Computed values

1. C2 Ga1 Ta4 (Cmcm, #63): DFT (r2SCAN) free-carrier plasma energy without interband screening 3.33 eV, lowest of the three principal unscreened plasma energies 2.63 eV, energy of the lowest plasmon mode 22.10 eV, solar absorptance of an opaque sample 44 %, light transmittance τ_v of a 10 nm layer 22 %, width of the hyperbolic frequency range 0.00 eV